DFT results

1. Pd6Ca2Si3 in P-62m, #189: r²SCAN conventional cell volume 193.6 Å³, number of atoms in the cell 11, volume per atom 17.60 Å³